Q: What does r2SCAN+rVV10 give for KMg4Bi3 (space group P4/mmm)?
A: The ΔEf is -0.45 eV atom⁻¹.

Task: estimate the r2SCAN result for intermetallic AgAu5Zn3 (space group P63/mcm, hexagonal).
Answer: 4d-projected local density of states at the Fermi level per eV per silver atom 0.040, 5d-projected local density of states at the Fermi level per eV per gold atom 0.067 and 3d-projected local density of states at the Fermi level per eV per zinc atom 0.005

Q: What does r2SCAN with HSE06 band edges give for substitutional Mg on the Li site (MgLi) in Li8N2Se (space group I41md, tetragonal) (8b position, fractional coordinates 0, 0.15, 0.19, optimal growth conditions for forming the defect) (remark: further charges may be stable)?
A: The formation energy at the VBM for charge state +1 is -1.06 eV and the formation energy at the VBM for charge state -1 is 5.59 eV.

Q: What does r2SCAN give for ZrMnC (zirconium manganese carbide) (space group P-62m, hexagonal)?
A: The electric field gradient Vzz at Zr is -0.24 ×10²¹ V/m², the EFG asymmetry (Zr) is 0.01, the magnitude of the Zr quadrupole coupling constant is 1.04 MHz, the max. NQR freq. (Zr) is 0.312 MHz, the electric field gradient Vzz at Mn is 0.84 ×10²¹ V/m² and the EFG asymmetry (Mn) is 0.62.

Task: estimate the HSE06 result for the (010) face of LiYW2O8 (lithium yttrium tungsten oxide) (space group P2/c, monoclinic) (top layer 4 O, then Y, from the bulk band edges).
Answer: valence band maximum below the vacuum level 8.58 eV

Task: estimate the SG4 result for Ga3Sc5N7P (space group P3m1, trigonal) (constrained to the Ga3Al5N7P lattice).
Answer: electronic density of states near the Fermi level (within about 0.4 eV) 0.247 states/eV per atom

Q: What does HSE06 with spin–orbit coupling give for In0.125Ga0.875As/In0.125Al0.375Ga0.5As0.75Sb0.25 on GaAs(001)?
A: The conduction band step from In0.125Ga0.875As to In0.125Al0.375Ga0.5As0.75Sb0.25 is 0.465 eV, the valence band step from In0.125Al0.375Ga0.5As0.75Sb0.25 to In0.125Ga0.875As is -0.191 eV, the computed band gap of In0.125Ga0.875As is 1.09 eV and the computed band gap of In0.125Al0.375Ga0.5As0.75Sb0.25 is 1.36 eV.

Task: estimate the r2SCAN result for intermetallic CaNiSn (space group C2/m, monoclinic).
Answer: R at λ = 450 nm 38 %, R at λ = 550 nm 47 %, R at λ = 633 nm 50 % and R at λ = 650 nm 51 %

Q: What does r2SCAN give for the 193Ir Mössbauer spectrum of Y4IrSe3 (yttrium iridium selenide) (space group Cmmm, orthorhombic)?
A: The Ir IS vs. Ir metal is 3.26 mm/s.

Task: estimate the r2SCAN+rVV10 result for C6H5N3O4 (space group P-1, triclinic).
Answer: distance to the convex hull 564 meV/atom, E_coh 4.75 eV atom⁻¹ and crystal density 1.75 g cm⁻³

Q: What does r2SCAN give for the (100) surface of ScTc (space group Pmma) (remark: perhaps lowered by a distortion)?
A: The surface formation energy is 1.04 J/m².

Task: estimate the r2SCAN+rVV10 result for P-3m1 SiTe2(0001) on R3m MoS2(0001).
Answer: closest atomic contact across the interface 3.62 Å and interfacial dipole shift -0.251 eV

Task: estimate the r2SCAN, Reuss's bound at 300 K result for Cu3Ge (space group P63/mmc).
Answer: bulk modulus in the Reuss approximation at T = 300 K from the r2SCAN meta-GGA 131.9 GPa

Q: What does r2SCAN+rVV10 give for Cs4GeTe6 (space group P21/c)?
A: The per-atom electron population of the occupied Cs(5p) states is 6.0, the Cs 5p-band center vs. VBM (occupied states) is -8.54 eV, the per-atom electron population of the occupied Ge(4s) states is 1.4, the Ge 4s-band center vs. VBM (occupied states) is -9.07 eV, the per-atom electron population of the occupied Ge(4p) states is 2.5 and the per-atom electron population of the occupied Te(5s) states is 1.8.

Task: estimate the r2SCAN result for the (110) face of intermetallic FeAl6 (space group Cmcm, orthorhombic) (top layer Al, then 2 Al).
Answer: Δz of surface Al (positive away from the slab center) -0.12 Å

Q: What does r2SCAN+rVV10 give for Ba2IrInN (barium iridium indium nitride) (space group P4/mmm, tetragonal)?
A: The net magnetic moment μ is 0.00 Bohr magnetons per atom.

Q: What does HSE06 give for TlSCN (space group Pbcm, orthorhombic)?
A: The computed band gap is 2.68 eV.

Q: What does r2SCAN+rVV10 give for the (11-23) face of ordered Hg0.2Cd0.8Se (space group R3m, rhombohedral)?
A: The surface formation energy is 0.50 J/m².

Q: What does r2SCAN+rVV10 give for Y8PTe4Se3 (space group R-3m, rhombohedral)?
A: The first-neighbor distance r(Y–P) is 2.74 Å, the first-neighbor distance r(Y–Se) is 2.84 Å and the first-neighbor distance r(Y–Te) is 3.09 Å.

Task: estimate the LDA result for a (0001) film of intermetallic Pd3Ni (thickness of about 9 Å, with substitution of the outermost Pd by Pt).
Answer: spin polarization near EF -57.50 % and largest local spin magnetic moment μ_spin 0.911 μB

Q: What does r2SCAN+rVV10 give for LaSbTe (space group P4/nmm, tetragonal)?
A: The real relative permittivity (n² − k²) at 633 nm is 3.8 and the ε″(633 nm) is 4.2.

Task: estimate the r2SCAN result for Zr3As2P (space group P-3m1, trigonal).
Answer: intraband plasma frequency 4.88 eV, square root of the mean-square Fermi velocity 6.01 ×10⁵ m/s, ρ0λ product 13.2 ×10⁻¹⁶ Ω m², smallest intraband plasma frequency 4.49 eV, ωp,max 5.07 eV and resistivity–mean free path product along the best axis 12.4 ×10⁻¹⁶ Ω m²

Task: estimate the r2SCAN result for intermetallic ScTaNi4Al2 (space group P4/mmm, tetragonal).
Answer: 3d-projected local density of states at the Fermi level per eV per scandium atom 0.52, 5d-projected local density of states at the Fermi level per eV per tantalum atom 0.84, 3d-projected local density of states at the Fermi level per eV per nickel atom 0.65 and 3p-projected local density of states at the Fermi level per eV per aluminum atom 0.33

Q: What does PET-MAD-S 1.6 (machine-learned potential) give for intermetallic Pt4Cu3 (space group I4/mmm, tetragonal)?
A: The frequency of the lowest Γ-point optical mode (negative values denote imaginary frequencies) is 54.96 cm-1.